Computed values

Formula & Space group & Method & Result \\
\hline
Ca3AlAs3 & Cmce & r2SCAN+rVV10 & volume of the unit cell (56 atoms) 1399 Å³ \\
orthorhombic Ba$_2$SnF$_6$ & Immm, #71 & r²SCAN & volume of the unit cell 335.3 Å³; number of atoms in the cell 18; volume per atom 18.63 Å³ \\
Cd2HgSSe2 & Cmc21 & WC & volume of the unit cell 656.4 Å³; number of formula units Z 4; volume per atom 27.35 Å³ \\
wurtzite InSb & - & GGA-PBEsol & volume of the unit cell (4 atoms) 138.5 Å³ \\
tetragonal Ti$_6$MoRu & I4/mmm, #139 & r²SCAN & volume of the unit cell 260.6 Å³; number of formula units Z 2; volume per atom 16.29 Å³ \\
monoclinic Rb$_2$Al$_2$Se$_3$S & Cm, #8 & r2SCAN+rVV10 & volume of the unit cell 485.6 Å³; number of formula units Z 2 \\
orthorhombic ZrTa$_2$C$_3$ & Immm, #71 & SevenNet-0 (machine-learned potential) & volume of the unit cell 141.5 Å³; number of atoms in the cell 12 \\
tetragonal AgInI$_2$ & I4/mcm, #140 & r2SCAN+rVV10 & volume of the unit cell (16 atoms) 519.8 Å³; volume per atom 32.49 Å³ \\